First-principles data

compound, space group, functional, remark, net magnetic moment [μB per formula unit]
tetragonal Co5 Fe2 Mn1 Pt2, "P4/mmm, no. 123", r²SCAN, another spin order may be lower, 19.61
trigonal Cr1 N2 Ta1, "P-3m1, no. 164", PBE, doubtful; another spin order may be lower, 1.46
orthorhombic Cr3 In1, "Immm, no. 71", r²SCAN, the magnetic order is undecided, 0.00
SrSiO3, C2/c, r²SCAN, -, 0.00
monoclinic F8 Li2 Ni3, "C2/m, no. 12", r²SCAN+U, the magnetic order is undecided, 6.00
Ti2NbO, Cmmm, r²SCAN+rVV10, -, 0.00
rhombohedral Mg1 Mn1 Ru2, "R-3m, no. 166", r²SCAN, -, 0.00
tetragonal Fe1 Rh1 Zr2, "P4/mmm, no. 123", PBEsol, other calculations of this phase find no net moment, 0.74
tetragonal Ba1 Cu2 O2, "I41/amd, no. 141", r²SCAN+rVV10, -, 0.00
triclinic Ag3 O8 Pd3 Rh1, "P-1, no. 2", r²SCAN, -, 0.94
tetragonal As1 Cl1 Sr2, "I41/amd, no. 141", r²SCAN, -, 0.00
tetragonal Co4 Ni1 Pt4, "I4/mmm, no. 139", vdW-DF-C09, -, 8.74
L10 NiFe, "P4/mmm, no. 123", LDA, -, 2.92
cubic Rh2P (dirhodium phosphide), "Fm-3m, no. 225", r²SCAN, -, 0.00
monoclinic Ca2 Li4 Mg1 N6 Si2, "C2/m, no. 12", r²SCAN+rVV10, -, 0.00
Ba4O3, R-3m, vdW-DF3-opt2, -, 0.00